Calculated properties

compound, space group, method, result
NiAs-type titanium arsenide, No. 194, rev-vdW-DF2, volume of the unit cell (Z = 2) 69.96 Å³
SrNb2V2O11, Cm, DFT (r2SCAN), volume of the unit cell (32 atoms) 474.6 Å³
ZnGaNO, No. 26, AM05, volume of the unit cell (Z = 2) 93.30 Å³
HfZrS2Te2, No. 6, PBE+D3(BJ), volume of the unit cell (6 atoms) 151.3 Å³